Lu2UO6 (space group P2/c); r²SCAN; net magnetic moment: 0.00 μB per formula unit
BaGeSb (space group Cmcm); r²SCAN+rVV10; net moment per formula unit: 0.00 μB